r2SCAN with HSE06 band edges predicts that N<sub>Zn</sub> in tetragonal Ga1 N4 P1 Zn2 [#82] (Wyckoff position 2a (0, 0, 0)) (remark: further charges may be stable) has a ZPL energy for electron capture by the +1 charge state of 2.35 eV, a structural relaxation energy after a defect of charge +1 captures an electron of 0.76 eV, a ⟨ħω⟩ (e⁻ capture, initial q = +1) of 70 meV, a HR factor S, lower limit (e⁻ capture, charge state +1) of 10.9, a classical electron capture barrier ΔE<sub>b</sub> (initial charge +1) of 0.82 eV and a PL band maximum ħω_max for radiative capture of a CBM electron in charge state +1 of 1.58 eV. HSE06 predicts that CsSrCO3F [P-6m2] has a calculated smallest direct gap of 6.003 eV. r2SCANh gives Sr2YbNbO6 [P21/c] (remark: in its own antiferromagnetic order) a net magnetization of 0.00 μB per atom. HSE06 gives Co6NiTa2Sn2 [P3m1] an electronic density of states near the Fermi level (within about 0.4 eV) of 0.587 states/eV per atom. r2SCAN+rVV10 predicts that monoclinic Bi2 In1 La6 Te3 [#12] has a (ρλ)_max (worst transport axis) of 48.6 ×10⁻¹⁶ Ω m². PBEsol+DMFT gives cubic Ga1 Ir2 V1 [#225] a largest long-lived d-shell local moment in the paramagnetic state of 1.468 μ_B, a largest instantaneous d-shell magnetic moment of 2.197 μ_B and a quasiparticle mass renormalization of 1.894. HSE06 predicts that orthorhombic Eu1 O4 Ru1 [#60] has a calculated band-gap energy of 2.52 eV. r2SCAN gives tetragonal Ca1 Si3 Sr4 [#140] a formation energy from the elements of -0.51 eV atom⁻¹. r2SCAN+U predicts that tetragonal Mg1 Mn1 O6 Ta1 [#102] has an electronic density of states N(E<sub>F</sub>) with SO coupling of 0.33 per eV per atom. r2SCAN predicts that tetragonal In1 Y2 Zn2 [#127] has a shear elastic modulus of 34.3 GPa, a Young's modulus (Y) of 88.4 GPa, a transverse contraction ratio of 0.29, a ρ of 6.20 g cm⁻³, a bulk modulus (K) of 70.0 GPa and a universal anisotropic index of 3.0. r2SCAN predicts that tetragonal Al3 Pt4 Ti1 Y2 [#115] has a net magnetization of 0.00 μB per atom. r2SCAN with HSE06's shift predicts that GeSeS glass (atomic ratio Ge:Se:S = 26:61:13) (remark: a learned potential made the glass) has a refractive index at a wavelength of 1550 nm of 2.377.